Calculated properties

ThCr2Si2-type SrCo2P2 by PET-OMat-S (machine-learned potential) → unit cell volume (Z = 2) 165.7 Å³
cubic MgGe2TeO6 [Fm-3m] by CHGNet 0.3.0 (machine-learned potential) → unit cell volume (Z = 4) 478.4 Å³
cubic Li-W-Ru compound LiWRu2 [Fm-3m] by MACE-MPA-0 (machine-learned potential) → unit cell volume (Z = 4) 220.7 Å³
hexagonal strontium copper phosphide (SrCuP) [P63/mmc] by PET-OMAD-S (machine-learned potential) → unit cell volume (Z = 2) 120.4 Å³, volume per atom 20.07 Å³
orthorhombic Ru-Rh compound Ru3Rh [Pmm2] by PET-OMat-S (machine-learned potential) → unit cell volume (Z = 1) 55.30 Å³, volume per atom 13.82 Å³
orthorhombic Fe-Pb compound FePb [Cmmm] by DFT (PBEsol) → unit cell volume (12 atoms) 229.4 Å³
trigonal HfP2O6ClF [P3m1] by rev-vdW-DF2 → unit cell volume (11 atoms) 173.8 Å³
trigonal Hf4SnS4Se6 [P3m1] by r2SCAN+rVV10 → unit cell volume 364.1 Å³, number of formula units Z 1
orthorhombic Ba3SiO [Imma] by r2SCAN meta-GGA → unit cell volume 616.3 Å³, number of atoms in the cell 20
tetragonal In2GeTe4 [I-4m2] by DFT (PBEsol) → unit cell volume 413.6 Å³, number of formula units Z 2
tetragonal Ta-Mn-Ni compound TaMnNi2 [I4/mmm] by r2SCAN meta-GGA → unit cell volume (Z = 2) 101.5 Å³
monoclinic ordered In0.5Al0.5Cl3 [C2] by vdW-DF-cx → unit cell volume 397.1 Å³, number of atoms in the cell 16
trigonal ordered Ge0.625Si0.375 [P3m1] by DFT (PBE) → unit cell volume 180.0 Å³, number of atoms in the cell 8
K2PdF3I [Amm2] by r2SCAN meta-GGA → unit cell volume 300.0 Å³, number of atoms in the cell 14
orthorhombic beryllium mercury zinc telluride (BeHgZn3Te5) [Imm2] by PET-OMAD-S (machine-learned potential) → unit cell volume 559.8 Å³, number of atoms in the cell 20, volume per atom 27.99 Å³
hexagonal magnesium copper sulfide (Mg3CuS4) [P-6m2] by DFT (PBE) (remark: doubtful) → unit cell volume 169.3 Å³, number of atoms in the cell 8
PuOSe [P4/nmm] by r2SCAN meta-GGA → unit cell volume 105.5 Å³, number of formula units Z 2
orthorhombic thallium chloride (TlCl3) [Pnnm] by r2SCAN+rVV10 → unit cell volume (16 atoms) 420.2 Å³, volume per atom 26.26 Å³
antiperovskite Ti3InN by r2SCAN meta-GGA → unit cell volume (Z = 1) 73.44 Å³, volume per atom 14.69 Å³
rhombohedral YOBr [R-3m] by r2SCAN+D3(BJ) → unit cell volume (hexagonal axes, Z = 6) 375.2 Å³
zinc-blende GaP [F-43m] by MACE-MPA-0+D3(BJ) (machine-learned potential) → unit cell volume 161.7 Å³, number of formula units Z 4, volume per atom 20.22 Å³
Mg3PtAu2 [P4/mmm] by PET-OMAD-S (machine-learned potential) → unit cell volume (Z = 1) 99.45 Å³
MoAl12 [Im-3] by DFT (PBEsol) → unit cell volume (26 atoms) 427.9 Å³, volume per atom 16.46 Å³
rhombohedral Ru-Cu-Al compound RuCu2Al4 [R-3m] by DFT (PBEsol) → unit cell volume (hexagonal axes) 296.9 Å³, number of formula units Z 3
rhombohedral Mo-Ni compound MoNi3 [R-3m] by DFT (PBEsol) → unit cell volume (hexagonal axes, 12 atoms) 141.7 Å³, volume per atom 11.81 Å³
orthorhombic yttrium copper phosphide (Y2CuP) [Amm2] by r2SCAN meta-GGA → unit cell volume (8 atoms) 167.5 Å³
CoAg [R-3m] by DFT-LDA → unit cell volume (hexagonal axes) 79.19 Å³, number of formula units Z 3
rhombohedral lanthanum titanium nitride (LaTiN2) [R-3m] by DFT (PBEsol) → unit cell volume (hexagonal axes, 12 atoms) 151.5 Å³
EuIr3B2 [P6/mmm] by r2SCAN meta-GGA → unit cell volume (6 atoms) 81.60 Å³
tetragonal Mo-Co compound MoCo3 [I4/mmm] by DFT (PBEsol) → unit cell volume (Z = 2) 90.20 Å³
V2SiN2S2 [P-6m2] by DFT-LDA → unit cell volume 77.80 Å³, number of atoms in the cell 7
monoclinic indium aluminum sulfide (InAlS3) [Cc] by r2SCAN meta-GGA → unit cell volume 473.6 Å³, number of formula units Z 4, volume per atom 23.68 Å³